1. Cu2HgGeSe2Te2 (space group C2): r2SCAN cell volume 414.0 Å³, number of atoms in the cell 16
2. tetragonal LiZrIn₂ (space group #123): r2SCAN unit-cell volume 80.28 Å³, number of atoms in the cell 4, volume per atom 20.07 Å³
3. tetragonal Sr₃Mg₄La (space group #123): r2SCAN volume of the conventional unit cell 283.2 Å³, number of atoms in the cell 8
4. half-Heusler TaRuSb: r²SCANh unit cell volume (Z = 4) 231.0 Å³
5. trigonal Ti₃Mo₂Cu (space group #164): EAM (force field) unit cell volume (6 atoms) 97.31 Å³
6. rhombohedral Tb₂Rh₃Ge (space group #166): r2SCAN unit cell volume (hexagonal axes) 317.0 Å³, number of atoms in the cell 18, volume per atom 17.61 Å³
7. LaAu (space group P63/mmc): LDA (remark: doubtful: it relaxed to a cell whose proportions differ from the given one's by over 8%) volume of the unit cell 112.7 Å³, number of atoms in the cell 4, volume per atom 28.17 Å³
8. orthorhombic ScCoH₃ (space group #63): PBEsol conventional cell volume (Z = 4) 149.7 Å³
9. triclinic Zn₃TeSe₂O₄ (space group #1): r²SCAN+rVV10 cell volume 1230 Å³, number of formula units Z 7
10. Cs2MgCl4 (space group I4/mmm): PBEsol conventional cell volume (Z = 2) 425.7 Å³, volume per atom 30.41 Å³
11. hexagonal InGaTe₂ (space group #186): r2SCAN cell volume V (8 atoms) 277.0 Å³
12. hexagonal CsGdTe₂ (space group #194): MACE-MPA-0 (machine-learned potential) volume of the conventional unit cell 329.8 Å³, number of atoms in the cell 8, volume per atom 41.23 Å³
13. orthorhombic InO (space group #71): PBEsol unit cell volume 145.4 Å³, number of formula units Z 4, volume per atom 18.17 Å³
14. cubic RuGe (space group #221): RPBE unit-cell volume 28.53 Å³, number of formula units Z 1, volume per atom 14.26 Å³
15. hexagonal Ca₄Au₅Ge₃ (space group #187): r2SCAN cell volume V (12 atoms) 260.8 Å³
16. rhombohedral Sr₃LaNb₃O₁₂ (space group #146): HSE06 volume of the unit cell (hexagonal axes) 758.1 Å³, number of formula units Z 3, volume per atom 13.30 Å³
17. tetragonal CuAl₃P₂Te₂ (space group #115): SCAN+rVV10 unit-cell volume 186.6 Å³, number of atoms in the cell 8
18. SrRhBr6 (space group R-3m): SevenNet-0 (machine-learned potential) conventional cell volume (hexagonal axes, Z = 3) 839.0 Å³
19. tetragonal Nb₄Sn₄BiSb₃ (space group #107): PET-OMat-S (machine-learned potential) unit cell volume 541.8 Å³, number of atoms in the cell 24
20. tetragonal AgScOSe (space group #129): HSEsol volume of the unit cell (Z = 2) 128.6 Å³, volume per atom 16.08 Å³
21. CdSc2HfO6 (space group P-6m2): PBEsol unit-cell volume (Z = 1) 131.5 Å³, volume per atom 13.15 Å³
22. orthorhombic MgSiN2 (space group Pna21): PET-OMat-S+D3(BJ) (machine-learned potential) unit cell volume (Z = 4) 169.2 Å³
23. tetragonal Ta₃Os (space group #123): PBEsol unit cell volume 66.44 Å³, number of atoms in the cell 4
24. monoclinic CoPtNi₄ (space group #12): EAM (force field) cell volume (12 atoms) 135.3 Å³, volume per atom 11.28 Å³